With r²SCAN, we obtain for BaLaZnNbO6 [P1] a vibrational entropy (50 K) of 21 J/(mol K), a vibrational entropy (100 K) of 70 J/(mol K), a vibrational entropy (200 K) of 166 J/(mol K), a vibrational entropy (298 K) of 242 J/(mol K), a vibrational entropy (600 K) of 398 J/(mol K) and a vibrational entropy (1000 K) of 521 J/(mol K).

Calculations on wurtzite-stannite copper cadmium germanium selenide (Cu2CdGeSe4) with r²SCAN yield a vibrational entropy (50 K) of 48.0 J/(mol K), a vibrational entropy (100 K) of 122.4 J/(mol K), a vibrational entropy (200 K) of 235.2 J/(mol K), a vibrational entropy (298 K) of 309.6 J/(mol K), a vibrational entropy (600 K) of 445.6 J/(mol K) and a vibrational entropy (1000 K) of 546.4 J/(mol K).